Task: estimate the r2SCAN+rVV10 result for RhBa<sub>2</sub>SbN [P4/mmm].
Answer: real part of the dielectric function at 633 nm 2.0 and absorptive part ε<sub>2</sub> of the complex permittivity for 633 nm light 4.4

Task: estimate the a dielectric-dependent hybrid+SOC result for the YInO<sub>3</sub>/NaNb<sub>0.25</sub>Sb<sub>0.75</sub>O<sub>3</sub> heterojunction (substrate: SrTiO<sub>3</sub>(001)) (remark: this method failed a lab check: barrier for electrons).
Answer: conduction-band offset (NaNb<sub>0.25</sub>Sb<sub>0.75</sub>O<sub>3</sub> minus YInO<sub>3</sub>) -1.70 eV

Task: estimate the r2SCAN+U result for UY<sub>3</sub>O<sub>7</sub> [Cmcm].
Answer: average volume of yttrium atoms by Bader partitioning 12.7 Å^3, average volume of uranium atoms by Bader partitioning 15.6 Å^3 and average volume of oxygen atoms by Bader partitioning 14.5 Å^3

Task: estimate the r2SCAN+U result for CaNi<sub>2</sub>O<sub>9</sub>P<sub>2</sub> [Pnma].
Answer: nickel 3d occupation number per atom 8.0, centre of gravity of the occupied Ni 3d states with respect to the Fermi energy -3.31 eV, phosphorus 3p occupation number per atom 1.0, centre of gravity of the occupied P 3p states with respect to the Fermi energy -5.49 eV, oxygen 2p occupation number per atom 5.0 and centre of gravity of the occupied O 2p states with respect to the Fermi energy -3.29 eV

Q: What does r2SCAN meta-GGA give for the (101) surface of Mn<sub>4</sub>SiB<sub>4</sub> [Immm]?
A: The specific surface energy is 2.03 J/m2.

Task: estimate the r2SCAN meta-GGA result for Pd<sub>2</sub>La<sub>2</sub>SbP [P-6m2].
Answer: shortest Pd–P bond length 2.58 Å, shortest Pd–Sb bond length 2.58 Å and shortest La–P bond length 3.22 Å

Q: What does r2SCAN+SOC give for electrons in Ba2Cu2ThS5 [C2/m] (remark: The undoped crystal's own electrons and holes change the coefficient by 10 μV/K or more up to 10¹⁸ per cm³ at 900 K, and the second set's often at heavier doping and lower temperature too. Those values hang on the gap, and on giving electrons and holes the same relaxation time. r2SCAN usually makes a gap too narrow)?
A: The absolute Seebeck coefficient S(T = 900 K) at doping level N = 1e+18 cm⁻³ is -567 μV/K, the absolute Seebeck coefficient S(T = 900 K) at doping level N = 1e+19 cm⁻³ is -389 μV/K and the absolute Seebeck coefficient S(T = 900 K) at doping level N = 1e+20 cm⁻³ is -201 μV/K.

Q: What does r2SCAN with HSE06 band edges give for Al<sub>3</sub>Mn on an amorphous SiO<sub>2</sub> substrate (remark: a learned potential made the glass; doubtful)?
A: The barrier height Φ<sub>Bp</sub> is 5.357 eV.

Task: estimate the r2SCAN meta-GGA result for RhCo<sub>3</sub>Sc<sub>4</sub> [Pmmm].
Answer: B<sub>0</sub> 110 GPa

Q: What does r2SCAN+rVV10 give for a film of HfSe<sub>3</sub>(001) (P2<sub>1</sub>/m) on PoO<sub>2</sub>(110) (Fm-3m)?
A: The W<sub>sep</sub> is 0.35 J/m2, the shortest distance across the interface is 3.45 Å and the interfacial dipole is -0.04 eV.

Task: estimate the PET-OMat-S (machine-learned potential) result for Co5PtPdNi3 [Amm2] (remark: without LO-TO splitting).
Answer: ω<sub>max</sub>(Γ) 258 1/cm

Task: estimate the r2SCAN shifted to the HSE06 gap result for Be<sub>4</sub>FrAs<sub>3</sub> [P4/mmm].
Answer: ordinary refractive index at 589 nm 3.05 and index of refraction for c-polarized light (589 nm) 3.02

Task: estimate the DFT-LDA result for a substitutional bismuth impurity at the germanium site (site 4 of 5) in SnGe<sub>5</sub>SeTe<sub>5</sub> [P1] (1 in 10) (remark: doubtful: it includes the strain energy of another functional's geometry).
Answer: ΔE<sub>sub</sub> 0.41 eV

Q: What does r2SCAN meta-GGA give for CsRuV₂O₈ [C2/m]?
A: The energy separation to the next valence band of the same spin is 0.02 eV.

Task: estimate the r2SCAN meta-GGA result for AgMnO3 [Im-3].
Answer: average spin moment per Mn atom including induced moments 3.36 Bohr magnetons

Task: estimate the HSE06 hybrid DFT result for harmunite (Fe<sub>2</sub>CaO<sub>4</sub>).
Answer: fraction of the positive expansion contribution compensated by NTE modes (mode Grüneisen parameter γ<sub>i</sub> < 0) at 300 K, calculated with HSE06 0.00 % and average linear thermal expansion coefficient at 300 K (HSE06, full QHA) 11.4 ppm/K

Q: What does r2SCAN meta-GGA give for NiCaGe [C2/m]?
A: The ratio of absorption cross-section to particle volume for a small sphere suspended in water at wavelengths of 400 to 700 nm is 24 μm²/μm³ and the ratio of absorption cross-section to particle volume for a small sphere suspended in water at wavelengths of 700 to 1350 nm is 6.6 μm²/μm³.

Task: estimate the r2SCAN meta-GGA result for Pt<sub>5</sub>Rh<sub>2</sub> [C2/m].
Answer: magnetic Curie temperature 437 K, magnetic ordering temperature in the mean-field approximation 618 K, θ<sub>CW</sub> 559 K and magnon energy bandwidth 934 meV

Q: What does DFT (PBEsol) give for Gd<sub>3</sub>AsO<sub>7</sub> [C222<sub>1</sub>]?
A: The largest local spin magnetic moment μ<sub>spin</sub> is 6.774 Bohr magnetons.

Task: estimate the r2SCAN+rVV10 result for Li<sub>5</sub>NaAt<sub>6</sub> [C2/m].
Answer: E_above_hull 5 meV per atom, density ρ 6.00 g/cm3 and E<sub>form</sub> (SOC) -1.044 eV atom⁻¹

Q: What does HSE06 hybrid DFT give for HoKTe<sub>2</sub> [R-3m] (remark: 4f levels left out)?
A: The theoretical band-gap energy is 1.96 eV.

Task: estimate the DFT (PBEsol) result for Al<sub>2</sub>BeTe<sub>2</sub>Se<sub>2</sub> [P1].
Answer: isotropic aggregate V<sub>P</sub> 4.161 km/s, v<sub>t</sub> (polycrystal) 2.425 km/s and Debye temperature Θ<sub>D</sub> from the average sound velocity 274.1 K

Task: estimate the r2SCAN meta-GGA result for Mg<sub>2</sub>PSe [R3m].
Answer: average self-force constant of Mg 74 N/m, average self-force constant of P 130 N/m and average self-force constant of Se 76 N/m

Q: What does r2SCAN+rVV10 give for SnSrO<sub>2</sub> [Pmmn]?
A: The hole effective mass along the a axis is 0.83 m_e, the hole eff. mass (c direction) is 5.6 m_e and the hole effective mass along b is 6.5 m_e.